Y6Cs2N2Te7 (space group C2/m) by r²SCAN+rVV10 => mean Bader charge (Cs) 0.78 e, mean Bader charge (Y) 1.90 e, mean Bader charge (N) -1.83 e, mean Bader charge (Te) -1.33 e
Y3S2 (space group R-3m) by r2SCAN meta-GGA => mean interband ε2 from 800 to 2500 nm 27
TiCuO3 (space group P-1) by HSEsol => electronic permittivity 5.25, lowest optical vibration at Γ 131 cm⁻¹, highest vibration at Γ, with the longitudinal shift 854 cm⁻¹, static birefringence 1.84, lowest polar vibration 135 cm⁻¹
OsK2Br6 (space group I4/mmm) by r²SCAN+rVV10 => electron effective mass 4.00 m_e
MnLaF7 (space group P2_1/c) by r²SCAN+U => energy above hull 0.0 meV/atom, density 4.11 g/cm³
AuCu2Rh (space group P4/mmm) by r2SCAN meta-GGA => electrons per atom (filled shells, Rh 4d) 8.5, band centre from the Fermi level (filled shells, Rh 4d) -2.14 eV, electrons per atom (filled shells, Cu 3d) 9.7, band centre from the Fermi level (filled shells, Cu 3d) -2.48 eV, electrons per atom (filled shells, Au 5d) 9.7, band centre from the Fermi level (filled shells, Au 5d) -4.63 eV
PtIr2Mn (space group P4/mmm) by r2SCAN meta-GGA => electrons per atom (filled shells, Mn 3d) 5.5, band centre from the Fermi level (filled shells, Mn 3d) -2.84 eV, electrons per atom (filled shells, Ir 5d) 8.0, band centre from the Fermi level (filled shells, Ir 5d) -3.22 eV, electrons per atom (filled shells, Pt 5d) 8.8, band centre from the Fermi level (filled shells, Pt 5d) -4.16 eV
Ti3Ho2Si4 (space group P4_12_12) by r2SCAN meta-GGA => site moments without 4f moments (Ho) 0.04 μB
C5H6AgNO3 (space group P2_1/c) by r²SCAN+rVV10 => elastic constant (C46) 0.5 GPa
zinc blende GaSb, -0.8% biaxial strain in the (001) plane by DFT (PBEsol) => volume 28.2 Å³/atom
NdIG (Fe5Nd3O12), (100) face by r²SCAN+U (remark: may be polar) => surface energy 1.37 J/m2
Sn3Pt4MnSr2 (space group P-4m2) by r2SCAN meta-GGA => states at Fermi level with spin-orbit coupling 0.44 per eV per atom
AlZnNi4 (space group C2/m), (100) face, 15.3 Å film by WC (remark: doubtful: it includes the strain energy of another functional's geometry) => surface energy 2.45 J/m2
C14 Laves phase Cd2Yb by r2SCAN meta-GGA => rms displacement along one axis at 0 K (Yb) 0.039 Å, rms displacement along one axis at 0 K (Cd) 0.044 Å
Rh3Hf2Mg2 (space group R-3m) by r2SCAN meta-GGA => interband ε2 (0.5 eV) 63, interband ε2 (0.75 eV) 42, interband ε2 (1 eV) 26, interband ε2 (1.25 eV) 20, interband ε2 (1.5 eV) 19, interband ε2 (2 eV) 19
Ge(PO4)F (space group Pnma) by r2SCAN meta-GGA => rms displacement at 298 K (O, a) 0.094 Å, rms displacement at 298 K (O, b) 0.087 Å, rms displacement at 298 K (O, c) 0.078 Å, rms displacement at 298 K (F, a) 0.064 Å, rms displacement at 298 K (F, b) 0.109 Å, rms displacement at 298 K (F, c) 0.087 Å